Formula; Symmetry; Theory; Remark; Result
Sc₁₈Sn₄N₁₇; P3̄m1, No. 164; r2SCAN+rVV10; -; "volume of the unit cell (Z = 2) 1016 Å³; volume per atom 13.02 Å³"
Rb2SrSn2Se4; C2/m; PET-MAD-S 1.6 (machine-learned potential); -; unit cell volume (Z = 2) 600.8 Å³
B2 ScRu; Pm3̄m, No. 221; PBE; -; "unit cell volume 33.22 Å³; number of atoms in the cell 2"
Cd₂InAsTe₂; Pmn2₁, No. 31; r2SCAN+rVV10; -; unit cell volume (12 atoms) 387.2 Å³
rock-salt yttrium monoantimonide; Fm3̄m, No. 225; MS2; -; "volume of the unit cell (8 atoms) 233.7 Å³; volume per atom 29.21 Å³"
LiEu₄Sb₂; I4̄2d, No. 122; PBE+U; -; "volume of the unit cell (Z = 4) 992.9 Å³; volume per atom 35.46 Å³"
In₂BSb₃; P3m1, No. 156; r2SCAN; -; "unit cell volume 353.3 Å³; number of atoms in the cell 12"
La3Tl2Ga; P-3m1; mBEEF; -; "cell volume 175.4 Å³; number of formula units Z 1"
A-type scandium sesquioxide; -; PBE; -; "conventional cell volume (5 atoms) 56.38 Å³; volume per atom 11.28 Å³"
NiAg; P-6m2; PBE; -; "conventional cell volume 28.78 Å³; number of atoms in the cell 2"
Li₂CdAl₂Te₅; P3m1, No. 156; HSEsol; -; unit-cell volume (10 atoms) 283.4 Å³
GaInAsSb; P2/m, No. 10; r2SCAN; -; "unit cell volume 234.4 Å³; number of atoms in the cell 8"
Ca₃O₂; P3̄m1, No. 164; r2SCAN; -; "conventional cell volume (5 atoms) 90.60 Å³; volume per atom 18.12 Å³"
PdPb₂Zn; Pmm2, No. 25; PBEsol; -; "unit cell volume 90.17 Å³; number of atoms in the cell 4"
ZnInGe; P1̄, No. 2; HSE06; -; "conventional cell volume (Z = 2) 123.1 Å³; volume per atom 20.52 Å³"
Zr₅TiN₂; P6̄m2, No. 187; r2SCAN; -; "cell volume V 140.1 Å³; number of formula units Z 1"
Cr₂Co₃; I4/mmm, No. 139; PBEsol; -; volume of the conventional unit cell (Z = 2) 103.3 Å³
Li2Cu2ZrSe4; I-42m; r2SCAN; -; "unit cell volume 410.8 Å³; number of formula units Z 2"
Ti₂V₂N₃; C2/m, No. 12; r2SCAN; -; "cell volume 141.9 Å³; number of atoms in the cell 14; volume per atom 10.13 Å³"
SrAu₂In₄; Cmmm, No. 65; r2SCAN; -; "unit cell volume 350.4 Å³; number of formula units Z 2"
ZrPtSSe₃; Pm, No. 6; r2SCAN+D3(BJ); -; conventional cell volume (Z = 1) 134.6 Å³
Ca₆Ni₁₆Si₇; R3m, No. 160; r2SCAN; -; "unit cell volume (hexagonal axes) 1250 Å³; number of formula units Z 3"
CuNiCl₄; Cmmm, No. 65; PET-OMat-S (machine-learned potential); doubtful: it relaxed to a cell whose proportions differ from the given one's by over 8%; volume of the unit cell (12 atoms) 257.3 Å³
La2NiPd3As4; C222; r2SCAN; -; "unit cell volume (20 atoms) 380.2 Å³; volume per atom 19.01 Å³"